First-principles data

[rev-vdW-DF2] Hf2 S2 Se4 Sn1 [P3m1, No. 156]: volume of the conventional unit cell = 218.8 Å³, number of formula units Z = 1, volume per atom = 24.31 Å³
[PET-OMat-S (machine-learned potential)] N2 Se1 Zr2 [P6_3/mmc, No. 194]: volume of the conventional unit cell = 154.3 Å³, number of atoms in the cell = 10, volume per atom = 15.43 Å³